Calculations on ordered Cs<sub>0.75</sub>K<sub>0.25</sub>I (Pm-3m) with GGA-PBE yield an energy of formation of -1.65 eV/atom.
Calculations on HfCd (Pm-3m) with r²SCAN yield a net moment of 0.00 μB/atom.